{"formula": "Ca2AuO2I", "sg": "R-3m", "xc": "MACE-MPA-0 (machine-learned potential)", "remark": "without LO-TO splitting", "ω_max(Γ) [1/cm]": 521}
{"formula": "ReB2", "sg": "P63/mmc", "xc": "DFT-PBEsol", "remark": "without LO-TO splitting", "ω_max(Γ) [1/cm]": 850}
{"formula": "RbK2CuSe2", "sg": "I4/mmm", "xc": "PBEsol+D3", "remark": "without LO-TO splitting", "ω_max(Γ) [1/cm]": 354}
{"formula": "BeHg4Se5", "sg": "I-4", "xc": "PET-OMAD-S+D3(BJ) (machine-learned potential)", "remark": "without LO-TO splitting", "ω_max(Γ) [1/cm]": 477}
{"formula": "VRu2TiN4", "sg": "P3m1", "xc": "PET-OMat-S (machine-learned potential)", "remark": "without LO-TO splitting", "ω_max(Γ) [1/cm]": 655}
{"formula": "CdZnIn4O8", "sg": "R3m", "xc": "DFT-PBEsol", "remark": "without LO-TO splitting", "ω_max(Γ) [1/cm]": 612}
{"formula": "LiC2O2", "sg": "C2/m", "xc": "vdW-DF3-opt1", "remark": "without LO-TO splitting", "ω_max(Γ) [1/cm]": 1827}
{"formula": "Heusler NbCo2Al", "sg": "Fm-3m", "xc": "HSE03", "remark": "without LO-TO splitting", "ω_max(Γ) [1/cm]": 313}
{"formula": "L12 TiRh3", "xc": "DFT-r2SCAN", "remark": "without LO-TO splitting", "ω_max(Γ) [1/cm]": 220}
{"formula": "In2YAl2N5", "sg": "I-4m2", "xc": "PET-OMAD-S (machine-learned potential)", "remark": "without LO-TO splitting", "ω_max(Γ) [1/cm]": 687}
{"formula": "Fe5SiAs", "sg": "P4/mmm", "case": "-3% biaxial strain in the (001) plane", "xc": "DFT-PBEsol", "remark": "without LO-TO splitting", "ω_max(Γ) [1/cm]": 335}
{"formula": "ScHfAl", "sg": "P4/nmm", "xc": "DFT-HSE06", "remark": "without LO-TO splitting", "ω_max(Γ) [1/cm]": 277}
{"formula": "V7SbO20", "sg": "P1", "xc": "r2SCAN+rVV10", "remark": "without LO-TO splitting", "ω_max(Γ) [1/cm]": 1076}
{"formula": "SrLaAuIn", "sg": "F-43m", "xc": "PET-MAD-S 1.6 (machine-learned potential)", "remark": "without LO-TO splitting", "ω_max(Γ) [1/cm]": 132}
{"formula": "BaB4S7", "sg": "Pmn21", "xc": "DFT-r2SCAN", "remark": "without LO-TO splitting", "ω_max(Γ) [1/cm]": 784}
{"formula": "Rb5KSOTe", "sg": "P4mm", "xc": "DFT-r2SCAN", "remark": "without LO-TO splitting", "ω_max(Γ) [1/cm]": 312}